Computed values

1. GeSb₂Te (No. 160): r2SCAN meta-GGA cell volume V (hexagonal axes) 382.6 Å³, number of formula units Z 3